DFT results

When Ca3La2 (R-3m) is calculated with r²SCAN, the E_coh is 2.82 eV/atom and the density ρ is 3.17 g/cm3.

We ran r2SCAN+U on MnSiO3 (#60) and found that its stiffness matrix element C11 is 168 GPa, its stiffness matrix element C12 is 78.0 GPa, its stiffness matrix element C13 is 52.5 GPa, its stiffness matrix element C22 is 113 GPa, its stiffness matrix element C23 is 55.4 GPa and its stiffness matrix element C33 is 209 GPa.

We ran r²SCAN on cubic BaSnO3 and found that its vib. free energy (50 K) is 54 meV per atom, its vib. free energy (100 K) is 52 meV per atom, its vib. free energy (200 K) is 40 meV per atom, its vib. free energy (298 K) is 19 meV per atom, its vib. free energy (600 K) is -83 meV per atom and its vib. free energy (1000 K) is -275 meV per atom.

We ran r²SCAN on TiAgAu (#129) and found that its interband contribution to ε2 at 0.5 eV is 46, its interband contribution to ε2 at 0.75 eV is 38, its interband contribution to ε2 at 1 eV is 37, its interband contribution to ε2 at 1.25 eV is 32, its interband contribution to ε2 at 1.5 eV is 37 and its interband contribution to ε2 at 2 eV is 21.

We ran Boltzmann equation in r2SCAN on Cu3Au3Ta2Te8 (#160) (temperature: 300) and found that its isotropic average of the lattice thermal conductivity tensor at 300 K (Boltzmann transport, r2SCAN meta-GGA) is 1.77 W/m·K, its worst-direction phonon thermal conductivity kph at 300 K (Boltzmann transport, r2SCAN) is 1.77 W/m·K, its κL anisotropy (max/min) at 300 K from the r²SCAN phonon BTE is 1.01, its average frequency-normalised phonon linewidth at 300 K (Boltzmann transport, r2SCAN) is 2.61 % and its Wigner coherence term as a fraction of the total lattice thermal conductivity at 300 K (r2SCAN, Boltzmann transport) is 2.86 %.

When Cs2Na2OIBr (I4mm) is calculated with LDA, the volume is 30.1 Å³/atom.

When ScBr3 (#148) is calculated with r2SCAN+rVV10, the formation enthalpy is -1.95 eV/atom. In experiments on it, the formation enthalpy is -751 kJ/mol (298 K).

We ran HSE on Ga on Ge's site next to interstitial H in diamond-cubic Ge (Fd-3m) and found that its binding energy (> 0 is attractive) for (Ga(Ge)–H(i))^{0} from Ga(Ge)^{-1} + H(i)^{+1} is 0.69 eV.

When PbTa7O9 (P4/mmm) is calculated with OFR2, the density of states within about 0.4 eV of the Fermi energy is 0.230 states/eV per atom.

We ran r2SCAN+rVV10 on CsNaMgI4 (#11) and found that its E above hull is 49 meV per atom, its E_coh is 2.79 eV/atom, its density ρ is 3.88 g/cm3 and its formation energy per atom including spin-orbit coupling is -1.412 eV/atom.

We ran LAK on K3Cu3Th2S7 (Cmcm) and found that its formation enthalpy is -1.58 eV/atom.

When BaYAlTe4 (#11) is calculated with r2SCAN+rVV10, the number of 5p electrons per tellurium atom in filled states is 4.8 and the normalized first moment of the occupied Te 5p projected density of states about the VBM is -2.26 eV.

We ran HSE06 + spin-orbit coupling on n-type carriers in gamma-Si3N4 and found that its S (600 K, doping 1e+18 cm⁻³) is -556 μV K⁻¹, its S (600 K, doping 1e+19 cm⁻³) is -360 μV K⁻¹, its S (600 K, doping 1e+20 cm⁻³) is -174 μV K⁻¹ and its S (600 K, doping 1e+21 cm⁻³) is -51 μV K⁻¹.

When HoRuB2 (#62) is calculated with r²SCAN, the lightness in the CIE L*a*b* color space is 77, the a* coordinate in CIELAB color space is -2, the b* (CIELAB color) is 9 and the metric chroma C*ab is 9.

We ran HSE on the Co4PdNi (11-20) surface (#156) (5.1-Å-thick slab) (remark: doubtful: the run may have ended in a false, metastable or unconverged electronic or spin state) and found that its total magnetic moment per atom is 1.58 μB per atom.

We ran r²SCAN on V3Cr2Ru3 (#71) and found that its volume is 13.3 Å³/atom.

We ran r²SCAN on Zr5MnAs3 (#193) and found that its formation enthalpy is -0.82 eV/atom.

We ran r2SCAN + spin-orbit coupling on mobile holes (h⁺) in cubic Rb2KGaF6 (remark: The holes are so heavy that they may hop rather than move in bands, which the calculation assumes) and found that its S (900 K, doping 1e+18 cm⁻³) is 919 μV K⁻¹, its S (900 K, doping 1e+19 cm⁻³) is 721 μV K⁻¹, its S (900 K, doping 1e+20 cm⁻³) is 522 μV K⁻¹ and its S (900 K, doping 1e+21 cm⁻³) is 323 μV K⁻¹.

We ran r²SCAN on W2Mo (#69) and found that its K0 is 304 GPa.

When Im-3m W(110) on Fd-3m La2Zr2O7(110) is calculated with r2SCAN+rVV10 (remark: this method failed a lab check: work of separation), the work of separation is 1.12 J/m².

When ordered Mg0.5Zn0.5Se (#166) is calculated with GGA-PBEsol, the electron band mass is 0.22 mₑ.

When a N(S) center in Ba3SiS5 (#62) is calculated with r2SCAN+rVV10, against HSE06's band edges, the EC − ED is 2.63 eV, the acceptor transition level relative to the valence band maximum is 1.19 eV and the trap depth of the deepest defect level, relative to the nearest band edge is 1.19 eV.

We ran r2SCAN shifted to the HSE06 gap on Eu2TeF2 (#139) and found that its n(0) is 2.19, its electronic contribution to the dielectric constant is 4.80, its refractive index at a wavelength of 589 nm is 2.37, its birefringence Δn at long wavelengths is 0.093, its optical birefringence at 589 nm is 0.105 and its optical absorption edge at 1 μm⁻¹ (direct transitions only) is 2.39 eV.

When amorphous Hf83Ti9Ta8 oxide is calculated with r2SCAN+rVV10 (remark: a learned potential made the glass), the average BEC of Hf is 5.05 e, the average BEC of O is -2.50 e, the average BEC of Ta is 6.08 e and the average BEC of Ti is 4.79 e.